First-principles data

orthorhombic NaHF$_2$ in Pnnm / r²SCAN / electrons per atom (filled shells, H 1s): 0.3 / band centre from the valence band top (filled shells, H 1s): -4.51 eV / electrons per atom (filled shells, F 2p): 5.7 / band centre from the valence band top (filled shells, F 2p): -0.78 eV
Ba2BiScS5 in Cmc21 / r2SCAN+rVV10 / electrons per atom (filled shells, S 3p): 5.0 / band centre from the valence band top (filled shells, S 3p): -2.52 eV
vacancy-ordered double perovskite Cs$_2$TcCl$_6$ / r2SCAN+rVV10 / electrons per atom (filled shells, Cs 5p): 6.0 / band centre from the valence band top (filled shells, Cs 5p): -6.23 eV / electrons per atom (filled shells, Tc 4d): 5.1 / band centre from the valence band top (filled shells, Tc 4d): -2.73 eV / electrons per atom (filled shells, Cl 3p): 5.5 / band centre from the valence band top (filled shells, Cl 3p): -1.95 eV
C12H12Cl4N2Pt in P-1 / r2SCAN+rVV10 / electrons per atom (filled shells, N 2p): 3.0 / band centre from the valence band top (filled shells, N 2p): -7.24 eV / electrons per atom (filled shells, H 1s): 0.6 / band centre from the valence band top (filled shells, H 1s): -7.00 eV / electrons per atom (filled shells, Pt 5d): 8.6 / band centre from the valence band top (filled shells, Pt 5d): -1.44 eV
monoclinic CuInCrTe$_3$ in P2$_1$/m / r2SCAN+rVV10 / electrons per atom (filled shells, Cu 3d): 9.8 / band centre from the Fermi level (filled shells, Cu 3d): -2.66 eV / electrons per atom (filled shells, In 5s): 1.7 / band centre from the Fermi level (filled shells, In 5s): -3.95 eV / electrons per atom (filled shells, In 5p): 1.4 / electrons per atom (filled shells, Cr 3d): 4.9
tetragonal Sr$_2$GaTaO$_6$ in I4/m / r²SCAN / electrons per atom (filled shells, Ga 4s): 0.5 / band centre from the valence band top (filled shells, Ga 4s): -6.21 eV / electrons per atom (filled shells, Ga 4p): 0.7 / band centre from the valence band top (filled shells, Ga 4p): -3.95 eV / electrons per atom (filled shells, Ta 5d): 2.4 / band centre from the valence band top (filled shells, Ta 5d): -3.57 eV
orthorhombic La$_2$NiRhGe$_4$ in Amm2 / r²SCAN / electrons per atom (filled shells, Rh 4d): 8.4 / band centre from the Fermi level (filled shells, Rh 4d): -2.79 eV / electrons per atom (filled shells, Ge 4s): 1.4 / band centre from the Fermi level (filled shells, Ge 4s): -8.81 eV / electrons per atom (filled shells, Ge 4p): 2.8 / band centre from the Fermi level (filled shells, Ge 4p): -3.03 eV
cubic La$_4$MgRu in F$\bar{4}$3m / r²SCAN / electrons per atom (filled shells, La 5d): 2.3 / band centre from the Fermi level (filled shells, La 5d): -1.33 eV / electrons per atom (filled shells, La 4f): 0.1 / band centre from the Fermi level (filled shells, La 4f): -1.23 eV / electrons per atom (filled shells, Ru 4d): 7.4 / band centre from the Fermi level (filled shells, Ru 4d): -2.03 eV